DFT results

lutetium tantalum oxide LuTa₇O₁₉ (space group P6̄c2, #188)
functional: DFT (r2SCAN)
ordinary refractive index: 2.229
refractive index for polarisation parallel to the c-axis: 2.288

BaV2O6 (space group C222)
functional: DFT (r2SCAN)
index of refraction for a-polarized light: 1.937
refractive index for polarisation parallel to the b-axis: 1.901
refractive index for polarisation parallel to the c-axis: 1.856

langasite-type La₃Ga₅ZrO₁₄
functional: DFT (r2SCAN)
ordinary refractive index: 1.957
refractive index for polarisation parallel to the c-axis: 1.983

lanthanum aluminum tungsten oxide LaAlWO₆ (space group P312, #149)
functional: DFT (r2SCAN)
ordinary refractive index: 2.048
refractive index for polarisation parallel to the c-axis: 2.009

zirconium sulfide ZrS₂ (space group P6₃mc, #186)
functional: DFT (r2SCAN)
ordinary refractive index: 3.070
refractive index for polarisation parallel to the c-axis: 2.178
measured: ZrS2 (P-3m1): refractive index = 3.14 (in the basal plane), refractive index = 1.74 (along c)

hafnium titanium palladium antimonide HfTi₂Pd₄Sb₄ (space group I4̄2m, #121)
functional: DFT (r2SCAN)
ordinary refractive index: 4.392
refractive index for polarisation parallel to the c-axis: 4.383

MgGaAlTe2Se2 (space group P1)
functional: r2SCAN and r2SCAN+rVV10
RI for light linearly polarised in the direction θ = 82° (from z), φ = −174° (from x): 2.477
RI for light linearly polarised in the direction θ = 71° (from z), φ = 93° (from x): 2.496
RI for light linearly polarised in the direction θ = 20° (from z), φ = −62° (from x): 2.573

Ti₃O₃N₂ (space group Cm, #8)
functional: DFT (r2SCAN)
RI for light linearly polarised in the direction θ = 57° (from z), φ = 0° (from x): 2.651
RI for light linearly polarised in the direction θ = 33° (from z), φ = 180° (from x): 2.799
refractive index for polarisation parallel to the b-axis: 2.861

ordered Mg₀.₅Cd₀.₅Te₀.₅Se₀.₅ (space group Cc, #9)
functional: r2SCAN and r2SCAN+rVV10
RI for light linearly polarised in the direction θ = 70° (from z), φ = 180° (from x): 2.373
refractive index for polarisation parallel to the b-axis: 2.376
RI for light linearly polarised in the direction θ = 20° (from z), φ = 0° (from x): 2.382

SrAl₂Sb₂O₇ (space group R32, #155)
functional: DFT (r2SCAN)
ordinary refractive index: 1.861
refractive index for polarisation parallel to the c-axis: 1.727

ordered PbZr₀.₇₅Ti₀.₂₅O₃ (space group I4mm, #107)
functional: DFT (r2SCAN)
ordinary refractive index: 2.401
refractive index for polarisation parallel to the c-axis: 2.340

K₂NdP₅O₁₅ (space group Cc, #9)
functional: DFT (r2SCAN)
refractive index for polarisation parallel to the b-axis: 1.571
RI for light linearly polarised in the direction θ = 76° (from z), φ = 180° (from x): 1.578
RI for light linearly polarised in the direction θ = 14° (from z), φ = 0° (from x): 1.590